{"compound": "BaAu2In", "space_group": "Pnma", "method": "r2SCAN", "wavelength at the reflectance minimum [nm]": 460, "reflectance at the local minimum of the reflection spectrum [%]": 45}
{"compound": "1T'-WTe2", "space_group": "P2_1/m", "method": "r²SCAN+rVV10", "real part of the relative permittivity at 633 nm": 13, "imaginary dielectric function ε2(633 nm)": 6.7}